Computed values

Crystal  Symmetry  Functional  Remark  Result
K3Fe2Te4F  Imm2  r2SCAN+rVV10  -  net moment 0.00 μB/formula unit
La2O3  P63mc  r2SCAN+rVV10  -  net moment per formula unit 0.00 μB
V12Fe5B2  Amm2  DFT (r2SCAN)  -  total magnetic moment 2.87 μB/formula unit
Sc4ZrN2  R3m  DFT (r2SCAN)  -  magnetic moment per formula unit 0.66 μB
KAuSe2  P4/mbm  r2SCAN+rVV10  -  magnetic moment 0.00 μB/formula unit
Pb2OF2  P42/nmc  r2SCAN+rVV10  -  magnetic moment per formula unit 0.00 μB
NbV2Au9  P-3m1  optB86b-vdW  another spin order may be lower  total spin moment 6.42 μB per formula unit
Li14Cu2O9  P-3  hybrid DFT (HSE06)  another spin order may be lower  total spin moment per formula unit 2.0 μB
FePSe  Immm  hybrid DFT (HSE06)  another spin order may be lower  total spin moment per formula unit 2.72 μB
Ti2MnSe4S2  C2/m  rVV10  another spin order may be lower  total spin moment per formula unit 2.85 μB
YZrAl3C4  P63mc  DFT (r2SCAN)  -  total spin moment per formula unit 0.00 μB
Gd3RbNa2S6  C2/m  AM05+U  another spin order may be lower  total spin moment per formula unit 21.0 μB